Simulation summary

We ran rVV10 on WZrS₂Se₂ (space group No. 156) and found that its cell volume (6 atoms) is 132.2 Å³.